{"formula": "monoclinic Fe2NiPt8", "sg": "No. 12", "xc": "DFT-r2SCAN", "mean Bader basin volume V_Bader of Fe [Å3]": 9.5, "mean Bader basin volume V_Bader of Ni [Å3]": 10.3, "mean Bader basin volume V_Bader of Pt [Å3]": 16.3}
{"formula": "monoclinic CaLaCoNbO6", "sg": "No. 7", "case": "(010) face", "xc": "DFT-r2SCAN", "E_vac − E_VBM [eV]": 5.01}
{"formula": "tetragonal Sr2Au4Zn3Al", "sg": "No. 115", "xc": "DFT-r2SCAN", "absorptive part of the interband relative permittivity at 3 eV": 6.5, "absorptive part of the interband relative permittivity at 5 eV": 4.8}
{"formula": "cubic Cs2InCrCl6", "sg": "No. 225", "xc": "r2SCAN+U+rVV10", "ΔE_hull [meV/atom]": 28, "volumetric mass density [g/cm³]": 3.68}
{"formula": "monoclinic RbLiLaBr5", "sg": "No. 15", "xc": "r2SCAN+rVV10", "electron density-of-states effective mass [m0]": 40, "effective conduction band density of states (300 K) [per cm³]": 6.4e+21, "energy separation to the next conduction band [eV]": 0.00, "m_h* [m0]": 6.3, "hole density-of-states effective mass [m0]": 7.6, "valence band effective density of states N_v at 300 K [per cm³]": 5.3e+20}
{"formula": "hexagonal RuIr", "sg": "No. 187", "xc": "DFT-r2SCAN", "G [GPa]": 176, "modulus of elasticity in tension [GPa]": 455}
{"formula": "monoclinic NaOH", "sg": "No. 11", "case": "(110) face, H-terminated, with NaO beneath, from the bulk band edges", "xc": "r2SCAN+rVV10", "E_vac − E_VBM [eV]": 4.08}
{"formula": "monoclinic Sn2CdO2I2", "sg": "No. 12", "xc": "vdW-DF-cx", "Hill shear modulus [GPa]": 17.98, "isotropic Young's modulus in the Voigt–Reuss–Hill (VRH) scheme [GPa]": 46.16, "ν_VRH": 0.284}
{"formula": "triclinic Na3H5Se4O16", "sg": "No. 2", "xc": "DFT-r2SCAN", "C45 [GPa]": 1.2, "C46 [GPa]": 1.9, "C56 [GPa]": 2.4}
{"formula": "orthorhombic V2O5", "sg": "No. 62", "case": "substitutional Ru on the vanadium site", "xc": "r2SCAN+rVV10, against HSE06's band edges", "donor ionisation energy (E_C − E_D) [eV]": 1.48, "deepest defect transition level, from the nearer of the VBM and CBM [eV]": 1.48}
{"formula": "Ti6Be2C7", "sg": "R-3m", "xc": "DFT-r2SCAN", "ρ(300 K) for 8 nm × 8 nm wire from r2SCAN [uOhm cm]": 36.3}
{"formula": "orthorhombic SiO2", "sg": "No. 74", "xc": "DFT-r2SCAN", "bulk modulus −V(∂P/∂V) [GPa]": 83.5, "lab value": "SiO2 (amorphous, fused silica): bulk modulus = 37 GPa (approximate value)"}
{"formula": "cubic Ni20Sn3B6", "sg": "No. 225", "xc": "DFT-r2SCAN", "density of states at the Fermi level with spin-orbit coupling [per eV per atom]": 0.65}
{"formula": "tetragonal Zn2SnSiAs4", "sg": "No. 82", "xc": "r2SCAN+SOC", "remark": "The undoped crystal's own electrons and holes change the coefficient by 10 μV/K or more up to 10¹⁸ per cm³ at 900 K, and the second set's often at heavier doping and lower temperature too. Those values hang on the gap, and on giving electrons and holes the same relaxation time. r2SCAN usually makes a gap too narrow. HSE06 gives these bands a gap of 1.31 eV", "intrinsic thermopower at 600 K with a scattering rate proportional to the density of states [μV K⁻¹]": -724, "intrinsic thermopower at 900 K with a scattering rate proportional to the density of states [μV K⁻¹]": -477}
{"formula": "monoclinic Tl2PbZrSe4", "sg": "No. 15", "xc": "HSE06+SOC", "thermopower S (undoped, T = 600 K) [μV K⁻¹]": 71, "thermopower S (undoped, T = 900 K) [μV K⁻¹]": 79}
{"formula": "In2GeS4", "sg": "Pnma", "case": "S on Ge's site", "xc": "DD-RSH-CAM", "remark": "further charges may be stable", "E(0/2+) - E_VBM [eV]": 0.42, "E_CBM - E(0/2+) [eV]": 1.01}
{"formula": "tetragonal CaCoRhAs2", "sg": "No. 119", "xc": "DFT-r2SCAN", "As 4p orbital occupancy per atom": 3.8, "occupied As 4p band centre relative to E_F [eV]": -4.55}
{"formula": "orthorhombic Sc3GaAlN5", "sg": "No. 44", "case": "(010) face, 4.4 Å film", "xc": "DFT-PBEsol", "γ_surf [J/m²]": 1.06}
{"formula": "tetragonal ScNb2Ge2", "sg": "No. 127", "xc": "DFT-r2SCAN", "Fermi-level density of states [per eV per atom]": 0.39}
{"formula": "monoclinic Ba2Ga5Sn3", "sg": "No. 15", "xc": "DFT-r2SCAN", "C46 [GPa]": -2.0}
{"formula": "trigonal HfAl4C4", "sg": "No. 164", "xc": "DFT-r2SCAN", "absorptive part of the interband relative permittivity at 3 eV": 2.5, "absorptive part of the interband relative permittivity at 5 eV": 9.3}
{"formula": "trigonal SrScZn2Ga2", "sg": "No. 164", "xc": "DFT-HSE06", "N(E) within ~0.2 eV of E_F [states/eV per atom]": 0.329}
{"formula": "tetragonal MgCo4Sn6", "sg": "No. 121", "xc": "DFT-r2SCAN", "principal EFG component V_zz at the Mg site [×10²¹ V/m²]": 1.02, "EFG asymmetry (Mg)": 0.00, "magnitude of C_Q(Mg) [MHz]": 4.92, "frequency of the uppermost Mg NQR line [MHz]": 1.47, "principal EFG component V_zz at the Co site [×10²¹ V/m²]": -2.49, "EFG asymmetry (Co)": 0.37}
{"formula": "C2H8Cl2CoN4S2", "sg": "Cc", "xc": "r2SCAN+rVV10", "average QTAIM charge of Co [e]": 1.04, "average QTAIM charge of C [e]": 1.05, "average QTAIM charge of N [e]": -1.30, "average QTAIM charge of H [e]": 0.48, "average QTAIM charge of S [e]": -0.18, "average QTAIM charge of Cl [e]": -0.68}
{"formula": "orthorhombic K2PdBr2Cl2", "sg": "No. 65", "xc": "r2SCAN+rVV10", "valence-band separation E_v1 − E_v2 [eV]": 0.25}
{"formula": "CoCuSnBi", "sg": "P3m1", "case": "(11-20) surface, 4.1 Å film", "xc": "r2SCAN+rVV10", "γ_surf [J/m²]": 1.00}
{"formula": "hexagonal TaW2MoSe8", "sg": "No. 187", "xc": "OFR2", "N(E) within ~0.4 eV of E_F [states/eV per atom]": 0.219}
{"formula": "P63/mmc Hf3Al3C5(0001) on P3121 IrGe4(10-11)", "xc": "r2SCAN+rVV10", "interface separation energy [J/m²]": 2.25, "d_min (film–substrate) [Å]": 2.44, "junction contact potential [eV]": -1.75}
{"formula": "CoGe", "sg": "Pnma", "case": "(100) surface, 10.7 Å film", "xc": "PBEsol+DMFT", "long-time d-shell moment in the paramagnet (maximum over sites) [μB]": 0.795, "max. d-shell μ_inst [μB]": 1.561, "quasiparticle mass enhancement 1/Z": 2.245}
{"formula": "orthorhombic HfNb2AlC4", "sg": "No. 47", "xc": "r2SCAN-L", "N(E) within ~0.2 eV of E_F [states/eV per atom]": 0.235}
{"formula": "orthorhombic YNi4Pt", "sg": "No. 65", "xc": "DFT-r2SCAN", "total spin moment (SOC included) [μB per formula unit]": 1.81}
{"formula": "tetragonal SrTiO3", "sg": "I4/mcm", "xc": "r2SCAN+rVV10", "total magnetic moment per atom [μB per atom]": 0.00}